Computed values

[DFT (PBE)] BeUN2 [I-42d]: conventional cell volume (Z = 4) = 174.2 Å³, volume per atom = 10.89 Å³
[r2SCAN meta-GGA] InGaB2P4 [Amm2]: conventional cell volume = 269.1 Å³, number of formula units Z = 2, volume per atom = 16.82 Å³